Calculated properties

Crystal & Space group & Theory & Adsorption energy E_ads of CO calculated using HSE06 with the D4 dispersion correction [eV] \\
\hline
(0001) Ti2In2N surface & R-3m, No. 166 & the study of adsorption in HSE06+D4 (starting from r2SCAN's structures) & -0.09 \\
(112) BaLa2ZnO5 surface & I4/mcm, No. 140 & the study of adsorption in HSE06+D4 (starting from r2SCAN's structures) & -1.10 \\